Computed values

Compound, Symmetry, Theory, Result
WPtSrO₆, "P312, No. 149", r²SCAN0+SOC, unit-cell volume (Z = 1) 124.9 Å³
Mo₄Nd₂TlLiO₁₆, "C2/c, No. 15", DFT (r2SCAN), cell volume V (96 atoms) 1356 Å³